First-principles data

Calculations on LaNi2Au [Pmma] with r²SCAN (remark: metallic, and in good metals electrons carry most of the heat) yield a B/G ratio of 3.80, a longitudinal wave speed c_L of 3.63 km/s, a S-wave velocity V_S of 1.60 km/s, a mean sound velocity v_m of 1.81 km/s, a Θ_D of 206 K and a glass limit of κ_lat of 0.56 W m-1 K-1.

With r2SCAN+U, we obtain for ZnNiAlO4 [C2/c] a shear modulus μ of 87.7 GPa, an E-modulus of 230 GPa, a Poisson's ratio σ of 0.31, a density of 5.30 g/cm³, a bulk modulus −V(∂P/∂V) of 199 GPa and an elastic anisotropy index Aᵁ of 0.77.

Calculations on the (100) surface of half-Heusler ScPtSb [F-43m] (ending in Pt over ScSb, from the bulk band edges) with HSE06 yield a conduction band minimum below the vacuum level of 3.23 eV.

Calculations on P4mm BaTiO3(100) on F-43m LiAlGe(110) with r2SCAN+rVV10 yield an interface separation energy of 1.22 J/m^2, a minimum interfacial distance of 1.89 angstrom and an interface dipole barrier of -0.12 eV.

With r2SCAN with HSE06 band edges, we obtain for Ba on Sr's site in BaSr3F8 [Pm-3m] a (0/-) CTL above the VBM of 8.52 eV and a (0/-) CTL below the CBM of 0.10 eV.

With r²SCAN, we obtain for YFe2Ga [Pmma] (remark: metallic, and in good metals electrons carry most of the heat) a B/G ratio of 1.62, a longitudinal wave speed c_L of 4.97 km/s, a S-wave velocity V_S of 2.89 km/s, a mean sound velocity v_m of 3.21 km/s, a Θ_D of 371 K and a glass limit of κ_lat of 0.90 W m-1 K-1.

With r2SCAN+U, we obtain for Li2V3Si3O10 [C2/c] an occupation n_3d per V atom of 3.5, a band center ε_3d − E_VBM of occupied V states of -0.89 eV, an occupation n_3p per Si atom of 0.9, a band center ε_3p − E_VBM of occupied Si states of -7.33 eV, an occupation n_2p per O atom of 5.2 and a band center ε_2p − E_VBM of occupied O states of -5.69 eV.

With r2SCAN+U, we obtain for LaV(PO4)2 [C2/m] an E_f of -2.94 eV/atom.

Calculations on Mg3Rh3Ga [Cmmm] with r²SCAN yield an E_f of -0.57 eV/atom.

Calculations on LaCuAs [P63/mmc] with r²SCAN yield a σ_abs/V for a small spherical nanoparticle in water at λ = 400–700 nm of 15 μm²/μm³ and a σ_abs/V for a small spherical nanoparticle in water at λ = 700–1350 nm of 3.4 μm²/μm³.

With AM05, we obtain for Pd3PtSi8 [Pm-3m] a D(E) averaged from about 0.4 eV below to about 0.4 eV above E_F of 0.307 states/eV per atom.

With r²SCAN, we obtain for AlSbO4 [I41md] a volume of 10.2 Å3/atom.